First-principles data

r2SCAN run on SrAu₂Al₂ [I4/mmm, tetragonal] finished: volume of the conventional unit cell (10 atoms) = 215.0 Å³
r2SCAN+rVV10 run on MgCoTe3 [C2/m] finished: volume of the conventional unit cell (20 atoms) = 498.0 Å³, volume per atom = 24.90 Å³
PBEsol run on NaLiTa₂O₆ [R3, rhombohedral] finished: volume of the conventional unit cell (hexagonal axes) = 339.5 Å³, number of formula units Z = 3
HSE06+D3 run on Mg₇HgIn₈Se₁₆S₄ [P3m1, trigonal] finished: volume of the conventional unit cell = 865.8 Å³, number of formula units Z = 1
GFN1-xTB (tight binding) run on Ga3AlAs4 [Pm] finished: volume of the conventional unit cell = 187.2 Å³, number of atoms in the cell = 8
LDA run on Sc2GaN3 [P-3m1] finished: volume of the conventional unit cell (Z = 1) = 61.78 Å³
r2SCAN+rVV10 run on Cs₂SnI₂Cl₄ [I4/mmm, tetragonal] finished: volume of the conventional unit cell (18 atoms) = 625.9 Å³
PBE run on Pb3Si [R3m] finished: volume of the conventional unit cell (hexagonal axes, Z = 3) = 447.5 Å³